{"formula": "Ti3B2C2", "sg": "R-3m", "xc": "DFT (r2SCAN)", "energy of formation [eV per atom]": -1.03}